Task: estimate the HSE06 hybrid DFT result for Hf1 In4 V2 (I4/mmm).
Answer: ΔEf 0.08 eV per atom

Task: estimate the DFT (PBEsol) result for Ag1 Co2 Cu4 Pt1 (Pmm2).
Answer: ΔEf 0.12 eV per atom

Task: estimate the r²SCAN + spin-orbit coupling result for vacancy-ordered double perovskite Cs2PtBr6 (Fm-3m) (remark: The undoped crystal's own electrons and holes change the coefficient by 10 μV/K or more up to 10¹⁸ per cm³ at 900 K, and the second set's often at heavier doping and lower temperature too. Those values hang on the gap, and on giving electrons and holes the same relaxation time. r2SCAN usually makes a gap too narrow. HSE06 gives these bands a gap of 2.20 eV).
Answer: intrinsic electron or hole concentration at 900 K 6.6e+16 cm^-3

Q: What does r²SCAN+rVV10 give for P4/mmm MnPt(001) on F-43m InP(110)?
A: The shortest nearest-neighbor distance across the interface is 2.37 angstrom and the dipole-induced potential shift at the interface is 0.69 eV.

Q: What does r²SCAN+U give for Cu3 Mg2 O6 Sb1 (P63/mcm)?
A: The crystal density is 5.32 g/cm^3.

Task: estimate the r²SCAN+D4 result for ordered Ge2.5Si3.5As (P3m1).
Answer: bulk modulus B 56 GPa

Task: estimate the r2SCAN meta-GGA result for lithium potassium sulphate (KLiSO4) (Pna21).
Answer: shear modulus μ 17 GPa and tensile modulus 44 GPa

Task: estimate the r2SCAN meta-GGA result for ordered Ba0.5Ca0.5Ag2 (P6/mmm).
Answer: ωp 3.97 eV, RMS Fermi velocity 7.34 ×10⁵ m/s, ρ·λ 24.2 ×10⁻¹⁶ Ω m², minimum unscreened plasma frequency 2.93 eV, maximum plasma frequency 4.40 eV and ρ × λ (best axis) 20.0 ×10⁻¹⁶ Ω m²

Q: What does HSE06 hybrid DFT give for Ni1 Pu2 S4 Tl1 (Cmcm)?
A: The calculated energy gap is 0.81 eV.

Q: What does r²SCAN + spin-orbit coupling give for La2Co2Ga (Immm)?
A: The local orbital moment on Co for spin quantisation along the c axis is 0.072 Bohr magnetons.

Task: estimate the r2SCAN meta-GGA result for Au1 Fe1 Hf2 (P4/mmm).
Answer: EFG asymmetry parameter η at the Hf site 0.00, main component Vzz of the EFG tensor at Fe 1.98 ×10²¹ V/m² and EFG asymmetry parameter η at the Fe site 0.00

Task: estimate the r2SCAN meta-GGA result for Cu1 Mn4 N2 Zn1 (Amm2).
Answer: ρ × λ (worst axis) 85.8 ×10⁻¹⁶ Ω m²